Computed values

Within r2SCAN+rVV10, monoclinic C16H12O3 (P2_1) is found to have an average Bader volume per C atom of 9.6 Å³, an average Bader volume per H atom of 6.5 Å³ and an average Bader volume per O atom of 16.1 Å³.